Simulation summary

formula, space group, method, remark, result
ErGa4Ti2, I4/mmm, PBE, 4f moments left out, magnetic moment 0.00 μB/formula unit
ScGa2O3(OH)3, Cm, r²SCAN+rVV10, -, total spin moment per formula unit 0.00 μB
Fe2Mn2O5, P3m1, r²SCAN+U+rVV10, -, total magnetic moment per formula unit 0.00 μB
Cu2C2N3H2Br2, C2/c, r²SCAN, -, magnetic moment 0.00 μB per formula unit
Zr3TiZn2, P4/mmm, r²SCAN, -, net moment 0.00 μB per formula unit
Mg3N5TiV, P2_1, r²SCAN, -, magnetic moment 0.00 μB/formula unit
BaCuF6Hg, C2, r²SCAN, -, total spin moment 1.00 μB/formula unit
Cr2Rb6Se7, C2, r²SCAN+rVV10, the magnetic order is undecided, net magnetic moment 4.00 μB per formula unit
HoCuAl, P-62m, r²SCAN, 4f moments left out, net moment per formula unit 0.00 μB
GaMn3, Pm-3n, PBE, another spin order may be lower, total spin moment per formula unit 0.94 μB
ClFeO3Sr2, P4/nmm, r²SCAN+D3(BJ), other calculations of this phase find no net moment, net magnetic moment 4.88 μB/formula unit
AsDy2O2, I4/mmm, HSE06, another spin order may be lower, total spin moment 9.94 μB per formula unit
FeMn3Sc2, Cmcm, r²SCAN, -, total spin moment 3.45 μB/formula unit
Li4ZnGa2, Cmcm, r²SCAN, -, magnetic moment 0.00 μB/formula unit
KNaS, Pnma, r²SCAN, -, magnetic moment per formula unit 0.00 μB
O7Pb4Rb2, P-1, r²SCAN, -, net moment 0.00 μB per formula unit